First-principles data

cubic AgBr (111)/orthorhombic Sr₂PdO₃ (001) interface by r2SCAN+rVV10 -> work of separation 0.797 J/m2, closest atomic contact across the interface 2.21 Å, interface dipole 2.00 eV